DFT results

With AM05, we obtain for monoclinic Ba₂LuScAu₂Te₆ (C2/m) a volume of the conventional unit cell (24 atoms) of 721.5 Å³. With PBE+D3, we obtain for monoclinic InAl₂GaAsPSb₂ (Cm) a cell volume of 431.7 Å³ and a number of formula units Z of 2. With DFT (PBEsol), we obtain for trigonal Ca₃HfRh₈ (P3m1) a unit-cell volume of 201.5 Å³ and a number of atoms in the cell of 12. Calculations on type-a KCuF₃ with vdW-DF2 yield a cell volume V of 289.0 Å³ and a number of formula units Z of 4. Calculations on Co3Mn7O11 (P21) with r2SCAN+U yield a cell volume V of 507.4 Å³ and a number of atoms in the cell of 42. With CHGNet 0.3.0+D3(BJ) (machine-learned potential), we obtain for Ruddlesden-Popper Ba₂SnO₄ a cell volume V (14 atoms) of 233.6 Å³ and a volume per atom of 16.69 Å³. Calculations on monoclinic Sn₂Si₃Ge₃ (Pm) with BEEF-vdW yield a cell volume V of 204.0 Å³ and a number of atoms in the cell of 8. With r2SCAN+U, we obtain for rhombohedral ZnNi₃O₇ (R3̄) a conventional cell volume (hexagonal axes, 66 atoms) of 661.3 Å³ and a volume per atom of 10.02 Å³. With r2SCAN+U, we obtain for LaMnO3 (P63/mmc) a conventional cell volume of 143.1 Å³ and a number of atoms in the cell of 10. With DFT (r2SCAN), we obtain for Mg6Zn2In (Immm) a unit cell volume of 749.2 Å³ and a number of atoms in the cell of 36. Calculations on orthorhombic Ni₂GeSi (Pmn2₁) with DFT (PBE) yield a conventional cell volume of 103.8 Å³ and a number of formula units Z of 2. With r2SCAN+rVV10, we obtain for tetragonal Nd₅AlSe₄ (I4/m) a unit cell volume of 544.4 Å³ and a number of formula units Z of 2. With r2SCAN+rVV10, we obtain for monoclinic PbSn₂GeTe₄ (Cm) a cell volume V (Z = 4) of 1006 Å³ and a volume per atom of 31.44 Å³. Calculations on triclinic (CH₄N₂)(C₂N₂S₄) (P1) with r2SCAN+D4 yield a unit cell volume of 232.7 Å³, a number of atoms in the cell of 15 and a volume per atom of 15.51 Å³. Calculations on rhombohedral BaSrScBiO₆ (R3) with DFT (PBEsol) yield a volume of the conventional unit cell (hexagonal axes) of 425.8 Å³, a number of atoms in the cell of 30 and a volume per atom of 14.19 Å³. Calculations on Mn2NiAu3 (Cmmm) with PET-OMat-S (machine-learned potential) yield a cell volume V of 187.6 Å³ and a number of atoms in the cell of 12.